First-principles data

We ran r2SCAN on monoclinic PaO(AsO4) in C2/c and found that its minimum arsenic–oxygen bond distance d_min is 1.68 Å and its minimum protactinium–oxygen bond distance d_min is 2.09 Å.
We ran r2SCAN on tetragonal LaScPd2 in P4/mmm and found that its EFG tensor eigenvalue Vzz for La is -14.9 ×10²¹ V/m², its electric field gradient asymmetry η at the lanthanum nucleus is 0.00, its modulus of the lanthanum nuclear quadrupole coupling e²Qq/h is 74.4 MHz, its highest-frequency La NQR line is 15.9 MHz, its EFG tensor eigenvalue Vzz for Sc is 2.03 ×10²¹ V/m² and its electric field gradient asymmetry η at the scandium nucleus is 0.00.
When Pd3Bi2 in Ibam is calculated with r2SCAN, the EFG tensor eigenvalue Vzz for Bi is 21.8 ×10²¹ V/m², the electric field gradient asymmetry η at the bismuth nucleus is 0.36, the modulus of the bismuth nuclear quadrupole coupling e²Qq/h is 223 MHz and the highest-frequency Bi NQR line is 36.7 MHz.
When CaZnOSe in Pca21 is calculated with HSE06, the calculated minimum direct band gap is 3.05 eV and the calculated Eg^SOC is 2.98 eV.
We ran r2SCAN+rVV10 shifted to the HSE06 gap on Rb2CeCu2Se4 in C2/m and found that its calculated optical absorption onset relative to Eg is 0.22 eV, its direct-transition absorption onset at α = 10 × 10⁴ cm⁻¹ is 1.91 eV, its α at 589 nm (direct transitions only) is 15 per μm and its ideal solar conversion efficiency of a 0.5 micron thick PV cell without phonon-assisted absorption is 24.4 %.
We ran r2SCAN on tetragonal Cu2MnGaSe4 in I-42m and found that its logarithmic volume derivative of the magnetic moment is 0.49 and its modulus of hydrostatic compression is 65.2 GPa.
When tetragonal La5Cu4Zn in P4/mmm is calculated with r2SCAN, the DOS at EF is 0.81 per eV per atom.
We ran LDA+SOC on hexagonal HfZrGeN in P-6m2 (at the lattice parameters of HfZrSnN) and found that its calculated E_gap is 0.00 eV.
We ran PET-OMat-S (machine-learned potential) on monoclinic HfRu3Si4 in Pm and found that its Voigt–Reuss–Hill shear modulus is 73.26 GPa, its Young's modulus (Voigt–Reuss–Hill average) is 192.6 GPa, its Poisson's ratio (Voigt–Reuss–Hill average) is 0.314, its polycrystalline longitudinal elastic wave velocity vl is 5.777 km s⁻¹, its aggregate shear-wave velocity VS is 3.006 km s⁻¹ and its Debye characteristic temperature from elastic data is 404.2 K.
When enargite-type copper(I) tetrathiophosphate (-0.8% (001) biaxial strain) is calculated with PBEsol, the lowest zone-centre optic mode frequency (negative when imaginary) is 65.39 cm^-1.
When Pb2HgO2I2 in C2/m is calculated with r2SCAN+rVV10, the energy above the convex hull is 0.0 meV/atom, the cohesive energy Ec is 3.13 eV/atom, the calculated density is 8.34 g/cc and the spin-orbit-corrected formation energy per atom is -0.823 eV/atom.
We ran r2SCAN+U on triclinic Lu2MgCrO6 in P-1 and found that its m*h (23° off [110]) is 3.7 m0, its m*h (22° off [101]) is 4.3 m0 and its m*h (5° off [011]) is 38 m0.